Computed values

crystal	space group	theory	result
tetragonal VPt14Zn	P4/mmm, #123	r2SCAN	energy above hull 26 meV/atom; cohesive energy 5.60 eV/atom; states at Fermi level 1.11 per eV per atom; unenhanced Sommerfeld coefficient 41.9 mJ/(mol K²); density 19.7 g/cm³; formation energy with spin-orbit coupling -0.228 eV/atom
rhombohedral RbMn3(CO3)4	R32, #155	r2SCAN+U	energy above hull 37 meV/atom; states at Fermi level 0.23 per eV per atom; unenhanced Sommerfeld coefficient 10.8 mJ/(mol K²); density 3.54 g/cm³
orthorhombic SrHgGeSe4	Ama2, #40	r2SCAN+rVV10	vibrational entropy (50 K) 58.8 J/(mol K); vibrational entropy (100 K) 131.6 J/(mol K); vibrational entropy (200 K) 233.1 J/(mol K); vibrational entropy (298 K) 298.9 J/(mol K); vibrational entropy (600 K) 417.9 J/(mol K); vibrational entropy (1000 K) 506.8 J/(mol K)
orthorhombic Y2Rh3Al9	Cmcm, #63	r2SCAN	energy above hull 0.0 meV/atom; cohesive energy 4.96 eV/atom; states at Fermi level 0.33 per eV per atom; unenhanced Sommerfeld coefficient 10.9 mJ/(mol K²); density 5.23 g/cm³
SrCu2P2	I4/mmm	r2SCAN	energy above hull 23 meV/atom; cohesive energy 3.91 eV/atom; states at Fermi level 0.21 per eV per atom; unenhanced Sommerfeld coefficient 2.45 mJ/(mol K²); density 5.53 g/cm³
Mg2SnBi	P4/mmm	r2SCAN+rVV10	energy above hull 161 meV/atom; cohesive energy 2.49 eV/atom; states at Fermi level 0.40 per eV per atom; unenhanced Sommerfeld coefficient 3.72 mJ/(mol K²); density 6.31 g/cm³; formation energy with spin-orbit coupling -0.067 eV/atom
orthorhombic CeYTe6	Amm2, #38	r2SCAN+rVV10	energy above hull 4 meV/atom; cohesive energy 4.09 eV/atom; states at Fermi level 0.32 per eV per atom; unenhanced Sommerfeld coefficient 6.16 mJ/(mol K²); density 6.73 g/cm³; formation energy with spin-orbit coupling -1.118 eV/atom
cubic MnInCr4Se8	F-43m, #216	r2SCAN	vibrational entropy (50 K) 49 J/(mol K); vibrational entropy (100 K) 161 J/(mol K); vibrational entropy (200 K) 349 J/(mol K); vibrational entropy (298 K) 476 J/(mol K); vibrational entropy (600 K) 713 J/(mol K); vibrational entropy (1000 K) 889 J/(mol K)